Simulation summary

crystal  space group  functional  remark  result
Li2Cu2TiS4  I-42m  r2SCAN meta-GGA  -  cell volume V 341.0 Å³; number of atoms in the cell 18
Fe2Ir4GaAl  P4/mmm  DFT (PBEsol)  -  cell volume V 107.1 Å³; number of formula units Z 1
BaPbSn2O6  Amm2  vdW-DF  -  cell volume V 308.2 Å³; number of formula units Z 2; volume per atom 15.41 Å³
ScC2  P6/mmm  DFT (PBEsol)  -  cell volume V (Z = 1) 24.63 Å³
Cu5SeS4  P-3m1  r²SCAN+rVV10  -  cell volume V 688.0 Å³; number of atoms in the cell 40
beta-white phosphorus  -  r²SCAN+rVV10  -  cell volume V (24 atoms) 625.4 Å³; volume per atom 26.06 Å³
NaAlZrO4  I-4  r2SCAN meta-GGA  -  cell volume V (Z = 2) 227.6 Å³
CrNbS4  P-6m2  DFT-LDA  doubtful  cell volume V (Z = 1) 98.69 Å³
ordered Mg0.5Zn0.5S0.75Te0.25  Amm2  MACE-MPA-0 (machine-learned potential)  -  cell volume V (16 atoms) 385.2 Å³
Ba2SrTi3O9  Cmmm  DFT (PBE)  -  cell volume V (30 atoms) 380.8 Å³; volume per atom 12.69 Å³
Ba2GeTe3  C2/c  r²SCAN+rVV10  -  cell volume V 928.3 Å³; number of formula units Z 4
Nb  Im-3m  DFT (PBEsol)  -  cell volume V (2 atoms) 34.97 Å³